Q: What does DFT (r2SCAN) give for scheelite-type lutetium vanadate (I41/a, tetragonal) (shear strain of +1.5% between the [100] and [001] directions)?
A: The total (electronic + ionic) dielectric constant is 16.

Q: What does r2SCAN with HSE06 band edges give for nitrogen at the oxygen position in trigonal GaInAg2O4 (P-3m1, trigonal) (Wyckoff 2d, x = 1/3, y = 2/3, z = 0.42) (remark: further charges may be stable)?
A: The transition level ε(0/-1) measured from the VBM is 0.76 eV and the transition level ε(0/-1) measured down from the CBM is 0.99 eV.

Q: What does DFT (r2SCAN) give for trigonal SnZnAcH (P3m1, trigonal)?
A: The main component V_zz of the EFG tensor at Ac is 9.89 ×10²¹ V/m², the η_Q(Ac) is 0.00, the main component V_zz of the EFG tensor at Zn is 2.12 ×10²¹ V/m², the η_Q(Zn) is 0.00, the Zn quadrupolar coupling magnitude is 6.24 MHz and the Zn NQR frequency ν_NQR (highest line) is 1.87 MHz.

Task: estimate the DFT (r2SCAN) result for trigonal Cu2UP2 (P-3m1, trigonal).
Answer: density of states at the Fermi level 0.28 per eV per atom

Q: What does DFT (r2SCAN) give for α-aluminium oxide?
A: The B_0 is 256 GPa.
Measurements on it find a bulk modulus of 252 GPa (300 K, isothermal, isotropic average from single-crystal moduli).

Task: estimate the r2SCAN with spin–orbit coupling result for cubic KCs2AsBr6 (Fm-3m, cubic).
Answer: spin-orbit-induced spin splitting in the valence band 0.00 meV, α (VB spin splitting) 0.00 eV Å, spin splitting of the conduction band 0.00 meV and CB spin-splitting coefficient α 0.00 eV Å

Q: What does rev-vdW-DF2 give for tetragonal GaNb2PbSb2 (P-4m2, tetragonal)?
A: The enthalpy of formation is 0.0 eV/atom.

Q: What does HSE06 with spin–orbit coupling give for holes in La6ZnGe2S14 (P3)?
A: The highest power factor normalised by the relaxation time at 300 K is 3.8 ×10¹⁰ W/(m K² s) and the highest power factor normalised by the relaxation time at 600 K is 9.9 ×10¹⁰ W/(m K² s).

Task: estimate the PBEsol+DMFT result for cubic GaCo3 (Pm-3m, cubic) (ε_biax = +2% in the (001) plane, all other strains zero).
Answer: largest lasting magnetic moment of any d shell in the paramagnetic regime 0.883 μ_B, largest instantaneous d-shell magnetic moment 1.608 μ_B and quasiparticle mass renormalization 2.631

Q: What does PET-MAD-S 1.6 (machine-learned potential) give for trigonal Sb2Au2Sn (P3m1, trigonal)?
A: The cell volume per atom is 25 Å3/atom.

Q: What does PBE0 give for trigonal Al5InSbAs5 (P3m1, trigonal) (at p = 4 GPa)?
A: The strong-absorption onset (α = 10 μm⁻¹) is 3.811 eV, the reflectivity R(λ = 589 nm) is 24.89 %, the index of refraction n for 589 nm light is 2.991, the optical extinction coefficient at a wavelength of 589 nm is 0.001, the index of refraction n for 193 nm light is 2.212 and the optical extinction coefficient at a wavelength of 193 nm is 2.993.

Task: estimate the rVV10 result for monoclinic HfZrSe2Te2 (P2/m, monoclinic).
Answer: lowest q = 0 optical phonon frequency ν_opt (minus sign if imaginary) 38.26 1/cm